DFT results

[r2SCAN meta-GGA] orthorhombic Sc2Mo4Al3C3 (Cmcm): energy above the hull (EAH) = 0.0 meV/atom, E_coh = 5.81 eV per atom, electronic density of states at the Fermi level N(EF) = 0.56 per eV per atom, bare electronic specific heat coefficient γ = 15.8 mJ/(mol K²), density = 5.77 g/cm³
[r2SCAN+rVV10] ReOBr4 (I4/m): energy above the hull (EAH) = 0.0 meV/atom, E_coh = 3.47 eV per atom, electronic density of states at the Fermi level N(EF) = 0.35 per eV per atom, bare electronic specific heat coefficient γ = 4.98 mJ/(mol K²), density = 5.66 g/cm³, formation energy per atom including spin-orbit coupling = -0.667 eV per atom
[r2SCAN meta-GGA] monoclinic La2CuSbS6 (P2_1/c): energy above the hull (EAH) = 74 meV/atom, E_coh = 4.55 eV per atom, electronic density of states at the Fermi level N(EF) = 0.05 per eV per atom, bare electronic specific heat coefficient γ = 1.1 mJ/(mol K²), density = 4.92 g/cm³, formation energy per atom including spin-orbit coupling = -1.347 eV per atom
[r2SCAN meta-GGA] tetragonal SrSc4Mg5 (P4/mmm): energy above the hull (EAH) = 42 meV/atom, E_coh = 2.66 eV per atom, electronic density of states at the Fermi level N(EF) = 0.88 per eV per atom, bare electronic specific heat coefficient γ = 20.7 mJ/(mol K²), density = 2.53 g/cm³
[r2SCAN meta-GGA] tetragonal Ni5Ga2Si (I4/mmm): energy above the hull (EAH) = 88 meV/atom, E_coh = 4.55 eV per atom, electronic density of states at the Fermi level N(EF) = 0.42 per eV per atom, bare electronic specific heat coefficient γ = 7.84 mJ/(mol K²), density = 8.55 g/cm³
[r2SCAN meta-GGA] tetragonal Ti3WC4 (I4/mmm): energy above the hull (EAH) = 15 meV/atom, E_coh = 7.35 eV per atom, electronic density of states at the Fermi level N(EF) = 0.27 per eV per atom, bare electronic specific heat coefficient γ = 5.12 mJ/(mol K²), density = 7.71 g/cm³, formation energy per atom including spin-orbit coupling = -0.784 eV per atom
[r2SCAN meta-GGA] cubic Ba4SrB3N6 (Im-3m): energy above the hull (EAH) = 47 meV/atom, E_coh = 5.24 eV per atom, electronic density of states at the Fermi level N(EF) = 0.67 per eV per atom, bare electronic specific heat coefficient γ = 22.1 mJ/(mol K²), density = 4.88 g/cm³
[r2SCAN+rVV10] monoclinic Y4Bi2PSe (P2/m): energy above the hull (EAH) = 67 meV/atom, E_coh = 5.13 eV per atom, electronic density of states at the Fermi level N(EF) = 0.27 per eV per atom, bare electronic specific heat coefficient γ = 5.12 mJ/(mol K²), density = 6.81 g/cm³, formation energy per atom including spin-orbit coupling = -1.530 eV per atom